{"formula": "tetragonal intermetallic La3RuZn2", "sg": "P4/mmm", "case": "-2.4% equibiaxial strain in (001), other strain components zero", "xc": "r²SCAN", "lowest optical phonon at the zone centre (negative if imaginary) [cm⁻¹]": 46.30}
{"formula": "monoclinic Hf4S5Te3", "sg": "Pm", "case": "uniaxial strain ε = -0.8% along [100]", "xc": "r2SCAN+D3(BJ)", "lowest optical phonon at the zone centre (negative if imaginary) [cm⁻¹]": 17.34}
{"formula": "orthorhombic CaLa2AgAl3Ge2", "sg": "Amm2", "xc": "PET-OMat-S (machine-learned potential)", "lowest optical phonon at the zone centre (negative if imaginary) [cm⁻¹]": 80.43}
{"formula": "cubic Sr2RuInO6 (strontium ruthenium indium oxide)", "sg": "Fm-3m", "case": "in the unit cell of Sr2RuAlO6", "xc": "GGA-PBEsol", "lowest optical phonon at the zone centre (negative if imaginary) [cm⁻¹]": -226.6}
{"formula": "tetragonal RuSi2 (ruthenium silicide)", "sg": "I4/mcm", "xc": "GGA-PBEsol", "lowest optical phonon at the zone centre (negative if imaginary) [cm⁻¹]": 63.23}
{"formula": "orthorhombic FeMn3B2 (iron manganese boride)", "sg": "Fmm2", "case": "biaxially strained by +1% in the (001) plane", "xc": "PET-OMat-S (machine-learned potential)", "lowest optical phonon at the zone centre (negative if imaginary) [cm⁻¹]": 177.2}
{"formula": "tetragonal intermetallic Mn4Co3Fe", "sg": "P4/mmm", "xc": "MEAM (force field)", "lowest optical phonon at the zone centre (negative if imaginary) [cm⁻¹]": 98.66}
{"formula": "W2Ru5Co", "sg": "Amm2", "xc": "PET-OMat-S (machine-learned potential)", "lowest optical phonon at the zone centre (negative if imaginary) [cm⁻¹]": 91.22}